First-principles data

1. O6PPb2Sb in No. 225: r2SCAN cell volume V 502.4 Å³, number of formula units Z 4
2. HgPbS2 in No. 156: r2SCAN unit cell volume 242.3 Å³, number of atoms in the cell 8
3. Cu2SiTe2Se in Imm2: r2SCAN+rVV10 unit cell volume (12 atoms) 285.8 Å³, volume per atom 23.82 Å³
4. Mo2NbV2 in No. 166: r2SCAN unit cell volume (hexagonal axes, Z = 3) 226.8 Å³
5. CuAu-ordered GaP0.5As0.5 in No. 115: GFN1-xTB (tight binding) cell volume V (4 atoms) 92.65 Å³
6. Pt4Sb6Sr in No. 15: PBEsol unit cell volume (44 atoms) 1059 Å³
7. K4SSe in No. 123: PBEsol unit-cell volume 206.5 Å³, number of formula units Z 1
8. GePt7 in No. 107: r2SCAN unit cell volume (Z = 2) 249.0 Å³
9. O4SiSn in No. 65: PET-OMAD-S+D3(BJ) (machine-learned potential) unit-cell volume 117.7 Å³, number of formula units Z 2, volume per atom 9.807 Å³
10. La5As4Sb in R-3m: SevenNet-l3i5 (machine-learned potential) unit cell volume (hexagonal axes) 922.1 Å³, number of formula units Z 3, volume per atom 30.74 Å³
11. Ge2O7SnZn in No. 5: vdW-DF-C09 unit cell volume (Z = 2) 274.2 Å³, volume per atom 12.46 Å³
12. AsInSSn in No. 160: PBEsol volume of the unit cell (hexagonal axes, Z = 3) 318.2 Å³
13. Ba2O6PbTi in No. 38: r2SCAN unit cell volume (Z = 2) 292.3 Å³
14. Ir4MgSn6 in No. 121: r2SCAN cell volume (22 atoms) 464.4 Å³
15. AlAsInSb in No. 25: PBE conventional cell volume 118.6 Å³, number of formula units Z 1, volume per atom 29.66 Å³
16. ordered Mg0.5Hg0.5Se0.25Te0.75 in No. 25: PBE volume of the unit cell (8 atoms) 270.1 Å³
17. NiP2Rb2 in No. 62: r2SCAN unit cell volume 554.2 Å³, number of formula units Z 4, volume per atom 27.71 Å³
18. Sr2CoSi2O7 in P-421m: r2SCAN+U conventional cell volume 333.6 Å³, number of atoms in the cell 24
19. I3KO13V2 in No. 46: MS2 cell volume 1133 Å³, number of atoms in the cell 76, volume per atom 14.91 Å³
20. MoO5Zn3 in No. 143: r2SCAN cell volume 431.6 Å³, number of atoms in the cell 36
21. AuH5K2 in No. 107: PBEsol+D3 unit cell volume 257.5 Å³, number of atoms in the cell 16, volume per atom 16.10 Å³
22. O3Pb2 in No. 14: AM05 cell volume V (Z = 4) 313.6 Å³
23. O2Si in No. 119: PBEsol unit cell volume 632.1 Å³, number of atoms in the cell 30
24. LuSiGeNbO8 in I-4m2: PET-OMAD-S (machine-learned potential) unit-cell volume (24 atoms) 270.2 Å³
25. CsF4Sb in No. 5: LDA (remark: doubtful: it relaxed to a cell whose proportions differ from the given one's by over 8%) cell volume (12 atoms) 231.0 Å³, volume per atom 19.25 Å³
26. BaS3Te in No. 62: r2SCAN volume of the unit cell 582.0 Å³, number of formula units Z 4
27. CoGe4Pd in No. 166: HSE06 unit cell volume (hexagonal axes) 290.5 Å³, number of atoms in the cell 18
28. H6Na2Sn in No. 225: PET-OMat-S (machine-learned potential) unit cell volume 450.1 Å³, number of formula units Z 4
29. AlB2-type B2Lu: r2SCAN volume of the conventional unit cell 33.33 Å³, number of formula units Z 1
30. Ba3In in No. 62: r2SCAN volume of the conventional unit cell (Z = 4) 848.8 Å³
31. AgAu4CuSn6 in No. 156: PBEsol unit-cell volume (12 atoms) 261.1 Å³
32. monoclinic NbTe2: rVV10 conventional cell volume (Z = 6) 496.9 Å³, volume per atom 27.61 Å³